Calculated properties

Within r²SCAN, Ag4(SO4)Te [P213] is found to have an αV/3 at room temperature of 15.7 ppm/K, a mean coefficient of linear thermal expansion from 300 to 1000 K of 16.4 ppm/K, a direction-averaged linear thermal expansivity at room temperature from a full quasi-harmonic calculation of 17.2 ppm/K, a mean Gruneisen coefficient γ(300 K) of 1.02, a rate of pressure rise with temperature at constant volume at room temperature of 2.0 MPa/K and a relative volume increase due to zero-point motion of 0.56 % of volume.
MoGe2 [Pnma] was studied in r²SCAN, where its αV/3 at room temperature equals 7.8 ppm/K, its mean coefficient of linear thermal expansion from 300 to 1000 K equals 8.3 ppm/K, its direction-averaged linear thermal expansivity at room temperature from a full quasi-harmonic calculation equals 8.1 ppm/K, its mean Gruneisen coefficient γ(300 K) equals 1.62, its rate of pressure rise with temperature at constant volume at room temperature equals 3.9 MPa/K and its relative volume increase due to zero-point motion equals 0.37 % of volume.
Within r²SCAN, BaAu2O4 [I4_1/a] is found to have an αV/3 at room temperature of 7.9 ppm/K, a mean coefficient of linear thermal expansion from 300 to 1000 K of 8.9 ppm/K, a direction-averaged linear thermal expansivity at room temperature from a full quasi-harmonic calculation of 8.2 ppm/K, a mean Gruneisen coefficient γ(300 K) of 1.06, a rate of pressure rise with temperature at constant volume at room temperature of 2.3 MPa/K and a relative volume increase due to zero-point motion of 0.56 % of volume.
Within r²SCAN, ScNiGa2 [Cmcm] is found to have an αV/3 at room temperature of 12.4 ppm/K, a mean coefficient of linear thermal expansion from 300 to 1000 K of 13.0 ppm/K, a direction-averaged linear thermal expansivity at room temperature from a full quasi-harmonic calculation of 13.2 ppm/K, a mean Gruneisen coefficient γ(300 K) of 1.69, a rate of pressure rise with temperature at constant volume at room temperature of 4.3 MPa/K and a relative volume increase due to zero-point motion of 0.51 % of volume.
B2 NiAl was studied in r²SCAN, where its αV/3 at room temperature equals 11.4 ppm/K, its mean coefficient of linear thermal expansion from 300 to 1000 K equals 12.4 ppm/K, its direction-averaged linear thermal expansivity at room temperature from a full quasi-harmonic calculation equals 12.0 ppm/K, its electronic contribution to the CTE equals 0.1 ppm/K, its mean Gruneisen coefficient γ(300 K) equals 1.86 and its rate of pressure rise with temperature at constant volume at room temperature equals 5.9 MPa/K. When it is measured, the linear thermal expansion coefficient is 15.1 10⁻⁶/K (B2 (CsCl type)).